First-principles data

When the (110) facet of copper ditelluride (CuTe₂) [Pa-3] (terminated by Te over CuTe and, on the other side, terminated by CuTe over Te) is calculated with DFT (r2SCAN), the average surface energy is 0.32 J m⁻² and the mean surface stress (f_xx + f_yy)/2 (tension positive) is 0.3 N/m.

We ran DFT (r2SCAN) on La₃GaN [Pm-3m] and found that its net magnetic moment μ is 0.00 μ_B/atom.